DFT results

InSb-I, Co incorporated on the In sublattice (Co_In); r2SCAN+rVV10 with HSE06 band edges (remark: further charges may be stable); unpaired electrons (charge -1): 3
monoclinic K3BAs2 (C2/c, monoclinic), Be incorporated on the B sublattice (Be_B); r2SCAN+rVV10 with HSE06 band edges (remark: further charges may be stable); unpaired electrons (charge 0): 1; unpaired electrons (charge -1): 0.00
hexagonal YInO3 (P6_3cm, hexagonal), missing Y atom (V_Y), Wyckoff position 4b at (1/3, 2/3, 0.04); r2SCAN with HSE06 band edges; unpaired electrons (charge -2): 1; unpaired electrons (charge -3): 0.00
Mg2TiO4 (P4122), Al on Ti's site; r2SCAN with HSE06 band edges; unpaired electrons (charge +1): 0.00; unpaired electrons (charge 0): 1; unpaired electrons (charge -1): 0.00
InAlSb2 (P-4m2), Sb on Al's site; r2SCAN+rVV10 with HSE06 band edges; unpaired electrons (charge +2): 0.00; unpaired electrons (charge +1): 1; unpaired electrons (charge 0): 0.00
monoclinic BaSc2Si3O10 (P2_1/m, monoclinic), La incorporated on the Ba sublattice (La_Ba); r2SCAN with HSE06 band edges; unpaired electrons (charge +1): 0.00; unpaired electrons (charge 0): 1; unpaired electrons (charge -1): 2
monoclinic Nb2OF8 (P2/c, monoclinic), F interstitial (F_i); r2SCAN+rVV10 with HSE06 band edges; unpaired electrons (charge +1): 0.00; unpaired electrons (charge 0): 1; unpaired electrons (charge -1): 0.00
triclinic Tl2(IO3)3 (P-1, triclinic), H in an interstitial position (H_i); r2SCAN with HSE06 band edges; unpaired electrons (charge +1): 0.00; unpaired electrons (charge 0): 1; unpaired electrons (charge -1): 0.00
orthorhombic SrAl2S4 (Fddd, orthorhombic), missing Al atom (V_Al), 32h position, fractional coordinates 0.08, 0.3, 0.25; r2SCAN with HSE06 band edges (remark: further charges may be stable); unpaired electrons (charge +3): 0.00; unpaired electrons (charge +2): 1; unpaired electrons (charge +1): 0.00; unpaired electrons (charge -1): 0.00; unpaired electrons (charge -2): 1; unpaired electrons (charge -3): 0.00
tetragonal AgGaSiS4 (I-4, tetragonal), Ga-on-Si antisite (Ga_Si); r2SCAN with HSE06 band edges (remark: further charges may be stable); unpaired electrons (charge 0): 1; unpaired electrons (charge -1): 0.00
rhombohedral K7BaY2B15O30 (R32, rhombohedral), Sr incorporated on the K sublattice (Sr_K), 9d site (0.49, 0, 0); r2SCAN with HSE06 band edges (remark: further charges may be stable); unpaired electrons (charge +1): 0.00; unpaired electrons (charge 0): 1
monoclinic PdGeS3 (C2/m, monoclinic), Ge-on-S antisite (Ge_S), 4i Wyckoff site with reduced coordinates (0.42, 0, 0.71); r2SCAN+rVV10 with HSE06 band edges (remark: further charges may be stable); unpaired electrons (charge +2): 0.00; unpaired electrons (charge +1): 1; unpaired electrons (charge 0): 0.00; unpaired electrons (charge -1): 1; unpaired electrons (charge -2): 0.00